hexagonal NbRhGa (space group #194)
functional: r2SCAN meta-GGA
cell volume V: 90.36 Å³
number of formula units Z: 2

orthorhombic MnNiIrPt (space group #47)
functional: r2SCAN meta-GGA
cell volume V: 53.45 Å³
number of atoms in the cell: 4

tetragonal SrPdCuGe2 (space group #119)
functional: r2SCAN meta-GGA
cell volume V (10 atoms): 192.1 Å³

Pd2Te2SeS (space group Pm)
functional: PET-MAD-S 1.6 (machine-learned potential)
cell volume V: 131.7 Å³
number of atoms in the cell: 6
volume per atom: 21.95 Å³

orthorhombic CdZnHg2STe3 (space group #38)
functional: MACE-MPA-0 (machine-learned potential)
cell volume V: 518.5 Å³
number of formula units Z: 2

rhombohedral Pt2NiCu5 (space group #160)
functional: DFT (PBEsol)
cell volume V (hexagonal axes, 24 atoms): 297.9 Å³

Ga3PAs2 (space group P-3m1)
functional: HSE06 hybrid DFT
cell volume V: 108.8 Å³
number of atoms in the cell: 6
volume per atom: 18.13 Å³

monoclinic Ga8P4AsNSb2 (space group #8)
functional: r2SCAN meta-GGA
cell volume V: 679.7 Å³
number of atoms in the cell: 32
volume per atom: 21.24 Å³

tetragonal molybdenum monoboride (space group #141)
functional: optB86b-vdW
cell volume V: 164.9 Å³
number of atoms in the cell: 16

monoclinic CaLaCuTe3 (space group #11)
functional: r2SCAN meta-GGA
cell volume V (Z = 2): 384.7 Å³

tetragonal ordered PbZr0.5Hf0.5O3 (space group #107)
functional: DFT (PBEsol)
cell volume V: 284.3 Å³
number of atoms in the cell: 20

monoclinic Ca4FeMnNiC5 (space group #8)
functional: HSE06 hybrid DFT
remark: doubtful
cell volume V: 406.3 Å³
number of atoms in the cell: 24
volume per atom: 16.93 Å³

orthorhombic ordered GaAs0.75Sb0.25 (space group #38)
functional: DFT (PBEsol)
cell volume V: 386.9 Å³
number of atoms in the cell: 16

monoclinic YAu11In (space group #12)
functional: r2SCAN meta-GGA
cell volume V (26 atoms): 503.4 Å³

cubic SrPb3O4 (space group #221)
functional: SevenNet-0 (machine-learned potential)
cell volume V: 145.1 Å³
number of atoms in the cell: 8
volume per atom: 18.14 Å³

body-centered cubic rubidium
functional: AM05
cell volume V (2 atoms): 182.4 Å³

chalcopyrite BeSnN2
functional: r2SCAN meta-GGA
cell volume V: 176.2 Å³
number of atoms in the cell: 16

Cs2Sn4Cl5Br5 (space group Cm)
functional: DFT-LDA
cell volume V: 929.5 Å³
number of atoms in the cell: 32

trigonal K2RhO2F (space group #164)
functional: r2SCAN meta-GGA
cell volume V (6 atoms): 83.34 Å³
volume per atom: 13.89 Å³

orthorhombic NbWO4 (space group #31)
functional: DFT (PBE)
cell volume V: 139.7 Å³
number of atoms in the cell: 12

monoclinic RuCoNi2Si8 (space group #10)
functional: MS2
cell volume V (12 atoms): 159.3 Å³

MgHg3O4 (space group C2)
functional: r2SCAN+rVV10
cell volume V (32 atoms): 456.3 Å³

rhombohedral Ba2SrY4O9 (space group #146)
functional: DFT (PBEsol)
cell volume V (hexagonal axes, 48 atoms): 788.0 Å³

GePb5C2 (space group P3m1)
functional: MACE-MPA-0 (machine-learned potential)
cell volume V: 213.5 Å³
number of atoms in the cell: 8